DFT results

Pb$_7$Ge$_9$ in P3m1, trigonal, on the lattice of Sn7Ge9
functional: PBEsol
DOS near E$_F$ (about ±0.4 eV): 0.266 states/eV per atom

TiCo$_2$Al$_3$ in P4/mmm, tetragonal, titanium vacancy migration, path: the easiest
functional: r2SCAN on a learned potential's paths
diffusion barrier: 1.52 eV